We ran r2SCAN+rVV10 on KPuI6 (R-3) and found that its distance to the convex hull is 140 meV per atom, its cohesive energy per atom is 2.67 eV per atom, its calculated density is 4.85 g/cm^3 and its heat of formation with spin-orbit effects included is -1.035 eV per atom.
When K3MnO4 (P2_13) is calculated with r2SCAN+U, the distance to the convex hull is 19 meV per atom and the calculated density is 2.84 g/cm^3. In the lab, K3MnO4 (phase not stated) shows a density of 2.78 g/cm³.
When PbCd2O4 (Pbam) is calculated with r2SCAN, the distance to the convex hull is 0.0 meV per atom, the cohesive energy per atom is 3.51 eV per atom, the calculated density is 8.78 g/cm^3 and the heat of formation with spin-orbit effects included is -1.138 eV per atom.
When TlMnH2Cl8 (C2/m) is calculated with r2SCAN+U+rVV10, the distance to the convex hull is 36 meV per atom, the calculated density is 3.29 g/cm^3 and the heat of formation with spin-orbit effects included is -0.852 eV per atom.
When CsMn2P6O18 (P-1) is calculated with r2SCAN+U, the distance to the convex hull is 1 meV per atom and the calculated density is 3.02 g/cm^3.
We ran r2SCAN on KTa(PO4)2 (P-3) and found that its distance to the convex hull is 0.0 meV per atom, its cohesive energy per atom is 5.85 eV per atom, its calculated density is 3.78 g/cm^3 and its heat of formation with spin-orbit effects included is -2.661 eV per atom.
When C12H12Cl4N2O2Pu (P-1) is calculated with r2SCAN+rVV10, the distance to the convex hull is 230 meV per atom, the cohesive energy per atom is 4.87 eV per atom, the calculated density is 2.49 g/cm^3 and the heat of formation with spin-orbit effects included is -0.491 eV per atom.
When CoTcO4Br (P-1) is calculated with r2SCAN+U+rVV10, the distance to the convex hull is 30 meV per atom and the calculated density is 4.37 g/cm^3.